Compound	Space group	Case	Method	Mean abs. μ_spin in Rh spheres [μ_B]	Mean abs. μ_spin in O spheres [μ_B]
CaZr0.25Rh0.75O3	#62	random alloy	r2SCAN	0.50	0.09